Computed values

When delafossite CuO₂Sc (R3̄m) is calculated with HSE06 with independent particles, at long wavelengths, the HSE06 independent-particle birefringence in the long-wavelength limit is 0.152 and the zero-frequency refractive index n(0) from HSE06 bands in the IPA is 2.09.
When trigonal AlGeO₃ (P3̄1m) is calculated with HSE06 with independent particles, at long wavelengths, the HSE06 independent-particle birefringence in the long-wavelength limit is 0.035 and the zero-frequency refractive index n(0) from HSE06 bands in the IPA is 1.76.